First-principles data

* Li2CdSiS2Se2 (#9): r2SCAN meta-GGA shortest distance from Li to its first shell of neighbours 2.379 Å, longest distance from Li to its first shell of neighbours 2.554 Å
* Mn3PtPdNi7 (Pmmm): SOGGA density of states within about 0.4 eV of the Fermi level 1.105 states/eV per atom, spin polarisation near the Fermi level 10.84 %, largest spin moment on one atom 3.266 μB
* KCrVCl6 (#163): r2SCAN+U+rVV10 energy above hull 12 meV/atom, density 2.53 g/cm³
* IrBiSb (#14): r2SCAN meta-GGA electrons per atom (filled shells, Sb 5s) 1.7, band centre from the Fermi level (filled shells, Sb 5s) -9.79 eV, electrons per atom (filled shells, Sb 5p) 3.2, band centre from the Fermi level (filled shells, Sb 5p) -3.75 eV
* CuHg2AlTe4 (#121): HSE06 hybrid DFT volume 31 Å³/atom
* Ca3MgTi8F40 (0 1 0) surface (#8): r2SCAN meta-GGA (remark: perhaps lowered by a distortion) surface energy 0.3 J/m2
* tetragonal InGaSb2(100) [zincblende (110)]/orthorhombic perovskite YScO3(001) heterojunction, coincidence cell 2: r2SCAN+rVV10 with HSE06 band edges valence offset (film less substrate) 3.42 eV, conduction offset (film less substrate) -2.77 eV
* HfNi2Si2 contact to AlGaN2(000-1): r2SCAN with HSE06 band edges (remark: this method failed its lab check) electron barrier 1.20 eV, hole barrier 2.98 eV
* PdNi7 (#123): EAM (force field) shear modulus (Hill average) 72.24 GPa, Young's modulus (Hill average) 189.4 GPa, elastic constant C11 294.0 GPa, elastic constant C12 78.20 GPa, elastic constant C13 138.4 GPa, elastic constant C33 205.6 GPa
* Ba2Pa(SH)S4 (#36): r2SCAN+rVV10 energy above hull 18 meV/atom, cohesive energy 5.09 eV/atom, density 4.85 g/cm³, formation energy with spin-orbit coupling -1.874 eV/atom
* Rb3SiH7 (P4/mbm): r2SCAN meta-GGA r2SCAN gap without the coupling 3.24 eV
* Os(0001)/Sr-terminated orthorhombic perovskite-structured SrHfO3(010): r2SCAN+rVV10 with HSE06 band edges electron barrier 2.47 eV
* Y3ZnN (#221): r2SCAN meta-GGA permittivity at 633 nm (ε1) 19, permittivity at 633 nm (ε2) 13
* gittinsite (CaZrSi2O7), holes: HSE06 with spin–orbit coupling highest power factor over relaxation time (300 K) 13 ×10¹⁰ W/(m K² s), highest power factor over relaxation time (600 K) 19 ×10¹⁰ W/(m K² s), highest power factor over relaxation time (900 K) 19 ×10¹⁰ W/(m K² s)
* Sc2RhAg (#123): r2SCAN meta-GGA interband ε2 (3 eV) 9.7, interband ε2 (5 eV) 7.8
* K2VCl4F2 (#12): r2SCAN+U+rVV10 mean spins with what they induce (V) 1 μB